Simulation summary

Compound	Symmetry	System	Theory	Result
Y7NiSe5	Cmcm	-	r²SCAN	formation energy from the elements -1.60 eV atom⁻¹
V5MoSb2	P-4m2	-	r²SCAN	Vzz at the Mo nucleus 1.06 ×10²¹ V/m²; Mo-site field-gradient asymmetry parameter 0.00; absolute value of eQV_zz/h at the molybdenum nucleus 0.563 MHz; highest Mo NQR frequency 0.169 MHz; Vzz at the Sb nucleus 1.05 ×10²¹ V/m²; Sb-site field-gradient asymmetry parameter 0.31
TaCuGe	P4/nmm	-	SevenNet-l3i5 (machine-learned potential)	wavenumber of the lowest-lying optical phonon at the Brillouin zone centre (negative if imaginary) 53.05 1/cm
Sc5Bi4Te	I4/m	-	r²SCAN	total e–ph coupling constant 0.16; partial λ of the lowest three phonon branches relative to λ_tot 7 %; Tc 0.00 K; Tc (anisotropic) 0.00 K; renormalized Sommerfeld coefficient γ0(1 + λep) 8.0 mJ/(K² mol of formula units); Fermi-level density of states g(EF) summed over spin 0.29 per eV per atom
TiMnTe4	P-3m1	+3% biaxial strain in the (0001) plane	HSE12s	highest spin magnetic moment among all atomic sites 4.150 μB
Ag3MoO3F3	R3	-	r²SCAN	C15 -4.0 GPa
C12H14N2O7S	P-1	-	r2SCAN+rVV10	2p orbital population per C atom (occupied states) 2.6; carbon 2p band centre (filled states only, valence band top at zero) -5.53 eV; 1s orbital population per H atom (occupied states) 0.5; hydrogen 1s band centre (filled states only, valence band top at zero) -7.09 eV; 2p orbital population per O atom (occupied states) 4.8; oxygen 2p band centre (filled states only, valence band top at zero) -4.40 eV
NiCoSnS4	Pnma	-	r2SCAN+rVV10	largest atomic magnetic moment 1.01 μB; magnetization 0.00 T; abs(P(EF)) 0.00 %; energy of the lowest non-ferromagnetic order relative to the ferromagnetic state -9 meV per magnetic atom
Cu2GaAlS4	I-4	-	r2SCAN with spin–orbit coupling	intrinsic carrier concentration at 900 K 1.6e+15 cm⁻³
NiSiTe	Pca21	-	HSE06 with spin–orbit coupling	intrinsic Seebeck coefficient at 300 K 36 uV/K; intrinsic Seebeck coefficient at 600 K 61 uV/K; intrinsic Seebeck coefficient at 900 K 70 uV/K
TiPdPt	Pnma	-	r²SCAN	formation energy from the elements -0.84 eV atom⁻¹
C9H13N4NdO9	P-1	-	r2SCAN+rVV10	electron band mass 9.30 m_e